DFT results

Mn2La2Si2C (space group C2/m, no. 12) by r²SCAN => elastic stiffness constant C11 180 GPa, elastic stiffness constant C12 28.0 GPa, elastic stiffness constant C13 27.2 GPa, elastic stiffness constant C22 166 GPa, elastic stiffness constant C23 61.2 GPa, elastic stiffness constant C33 136 GPa
TiO(SO4) (space group C2/c) by r²SCAN => elastic stiffness constant C11 148 GPa, elastic stiffness constant C12 59.8 GPa, elastic stiffness constant C13 38.6 GPa, elastic stiffness constant C22 171 GPa, elastic stiffness constant C23 53.1 GPa, elastic stiffness constant C33 141 GPa